We ran r2SCAN+rVV10 on TlAl2PS6 (I4/mcm) and found that its volume of the unit cell (40 atoms) is 1074 Å³.

We ran DFT (r2SCAN) on B₄NiSm (Cmmm) and found that its volume of the unit cell (Z = 4) is 240.5 Å³.

We ran r2SCAN+U on AlFe₃Li₄O₈ (R-3m) and found that its volume of the unit cell (hexagonal axes, Z = 3) is 425.8 Å³.

We ran DFT (PBEsol) on L12 Pt₃Zn and found that its volume of the unit cell is 58.17 Å³ and its number of formula units Z is 1.

We ran DFT (LDA) on Ge₉Sn (Imm2) and found that its volume of the unit cell (20 atoms) is 474.5 Å³.

We ran MACE-MPA-0 (machine-learned potential) on Ge₂Sc (Cmcm) and found that its volume of the unit cell is 224.5 Å³ and its number of atoms in the cell is 12.

We ran AM05 on CaCd2Sb2 (C2/m) and found that its volume of the unit cell (Z = 2) is 277.3 Å³.

When wurtzite GaSb is calculated with DFT (PBE), the volume of the unit cell (Z = 2) is 119.4 Å³.

We ran hybrid DFT (HSE06) on Cd₂HgSe₂Te (Cm) and found that its volume of the unit cell (Z = 2) is 373.3 Å³ and its volume per atom is 31.10 Å³.

When F₆KOs (R-3m) is calculated with DFT (PBEsol), the volume of the unit cell (hexagonal axes, Z = 3) is 368.8 Å³.

We ran hybrid DFT (HSE06) on F₅GaZr (P4mm) and found that its volume of the unit cell (7 atoms) is 142.8 Å³ and its volume per atom is 20.40 Å³.

We ran DFT (PBEsol) on Ag₈Al₇HfTe₁₆ (I-4) and found that its volume of the unit cell is 1935 Å³, its number of atoms in the cell is 64 and its volume per atom is 30.24 Å³.

When Zn2SiO4 (I-42d) is calculated with r2SCANh, the volume of the unit cell (28 atoms) is 315.0 Å³.

When Fe₅Ni₂Pt₃ (P2/m) is calculated with MACE-MPA-0 (machine-learned potential), the volume of the unit cell (Z = 1) is 131.2 Å³ and the volume per atom is 13.12 Å³.

When Ir₃Mn (Pmmm) is calculated with DFT (r2SCAN), the volume of the unit cell is 55.84 Å³, the number of formula units Z is 1 and the volume per atom is 13.96 Å³.

When InGa5P3Sb3 (P3m1) is calculated with GAM, the volume of the unit cell is 323.7 Å³ and the number of formula units Z is 1.

When As₄GaIn₄P (Cm) is calculated with DFT (PBE), the volume of the unit cell is 557.4 Å³ and the number of formula units Z is 2.

When Cl₄SeTeZn₄ (C2/m) is calculated with r2SCAN+D3(BJ), the volume of the unit cell is 442.9 Å³ and the number of formula units Z is 2.

When CdHg₄SSe₂Te₂ (Cm) is calculated with DFT (r2SCAN), the volume of the unit cell is 618.9 Å³ and the number of formula units Z is 2.

When O₆RuSr₂Zr (I4/m) is calculated with SevenNet-l3i5 (machine-learned potential), the volume of the unit cell is 269.2 Å³, the number of atoms in the cell is 20 and the volume per atom is 13.46 Å³.

When Cd3ZnSe4 (Cm) is calculated with DFT (r2SCAN), the volume of the unit cell is 435.8 Å³, the number of atoms in the cell is 16 and the volume per atom is 27.24 Å³.

When C₄NbTi₃ (Pmmm) is calculated with DFT (PBEsol), the volume of the unit cell is 81.57 Å³, the number of formula units Z is 1 and the volume per atom is 10.20 Å³.

When Mo₉TaTi₂ (Immm) is calculated with DFT (PBEsol), the volume of the unit cell (24 atoms) is 370.1 Å³.

We ran DFT (PBEsol) on monoclinic CaO₅Si₂ and found that its volume of the unit cell (32 atoms) is 323.0 Å³ and its volume per atom is 10.09 Å³.